Simulation summary

r2SCAN predicts that Cu₂WO₅ (space group C2/m, monoclinic) has a band gap pressure coefficient of 2.5 meV/GPa, a computed V(dE_g/dV) of -0.13 eV, a computed hydrostatic deformation potential of the lowest direct gap (dE/d ln V) of 0.21 eV, a fractional change in magnetic moment per fractional change in volume of -0.01 and an incompressibility K of 51.2 GPa.
r2SCAN gives Ag4P3Se4 (space group P-1) a band gap pressure coefficient of 18.4 meV/GPa, a computed V(dE_g/dV) of -0.54 eV and an incompressibility K of 29.2 GPa.